Li2GeO3 (Cmc21) by GGA-PBEsol => unit cell volume 254.9 Å³, number of formula units Z 4, volume per atom 10.62 Å³